Computed values

Crystal & Space group & Theory & Result \\
\hline
Ba$_{4}$FeIr$_{2}$O$_{10}$ & Cmc2$_{1}$ & r2SCAN+U & N_5d(E$_{F}$) of Ba in states/(eV·Ba atom) 0.037; N_3d(E$_{F}$) of Fe in states/(eV·Fe atom) 0.044; N_5d(E$_{F}$) of Ir in states/(eV·Ir atom) 0.87; N_2p(E$_{F}$) of O in states/(eV·O atom) 0.18 \\
Nb2Pd9Sb & P4/mmm & r2SCAN & N_4d(E$_{F}$) of Nb in states/(eV·Nb atom) 1.03; N_4d(E$_{F}$) of Pd in states/(eV·Pd atom) 0.25; N_5s(E$_{F}$) of Sb in states/(eV·Sb atom) 0.013; N_5p(E$_{F}$) of Sb in states/(eV·Sb atom) 0.91 \\
CrRuAs & P-62m & r2SCAN & N_3d(E$_{F}$) of Cr in states/(eV·Cr atom) 0.55; N_4d(E$_{F}$) of Ru in states/(eV·Ru atom) 0.74; N_4s(E$_{F}$) of As in states/(eV·As atom) 0.023; N_4p(E$_{F}$) of As in states/(eV·As atom) 0.14 \\
Y$_{4}$PdS$_{3}$ & Cmmm & r2SCAN & N_4d(E$_{F}$) of Y in states/(eV·Y atom) 0.67; N_4d(E$_{F}$) of Pd in states/(eV·Pd atom) 0.082; N_3p(E$_{F}$) of S in states/(eV·S atom) 0.060 \\